NaAgO (I4/mmm) was studied in DFT-r2SCAN, where its volume of the unit cell (Z = 8) equals 407.3 Å³ and its volume per atom equals 16.97 Å³.
Hf3N (P6_322) was studied in DFT-r2SCAN, where its conventional cell volume (Z = 2) equals 139.0 Å³.
gold(III) fluoride (C2/c) was studied in r²SCAN+rVV10, where its unit-cell volume (16 atoms) equals 231.7 Å³ and its volume per atom equals 14.48 Å³.
Within DFT-r2SCAN, orthorhombic lead zirconate is found to have a unit cell volume (Z = 8) of 575.2 Å³ and a volume per atom of 14.38 Å³.
MgLiN3O6 (R3m) was studied in DFT-PBEsol, where its cell volume V (hexagonal axes) equals 371.5 Å³ and its number of formula units Z equals 3.
MgHg3S2Se2 (R-3m) was studied in DFT-PBEsol, where its conventional cell volume (hexagonal axes, 24 atoms) equals 502.8 Å³.
Within DFT-HSE06, NaInSTe (Cc) is found to have a cell volume V of 513.6 Å³ and a number of formula units Z of 4.
Within PET-MAD-S 1.6 (machine-learned potential), ScInF4 (C2/c) is found to have a volume of the unit cell (Z = 4) of 388.6 Å³.